DFT results

Crystal; Symmetry; Functional; Result
monoclinic SnAcKS₄; P2₁/m; HSE06; "theoretical least direct gap 3.30 eV; theoretical band gap with spin-orbit coupling 3.22 eV; theoretical least direct gap with spin-orbit coupling 3.29 eV"
triclinic C₁₅H₁₈O₄S; P-1; r2SCAN+rVV10; theoretical least direct gap 3.90 eV
Ba4GeP4; P42/nmc; HSE06; "theoretical least direct gap 1.05 eV; theoretical band gap with spin-orbit coupling 0.96 eV"
ZrIBr; Cm; HSE06; theoretical least direct gap 1.06 eV